r2SCAN meta-GGA run on Sr5GeP2 [P21/c, No. 14] finished: density = 3.69 g/cm³, energy above competing phases = -1 meV/atom, cohesive energy = 3.48 eV/atom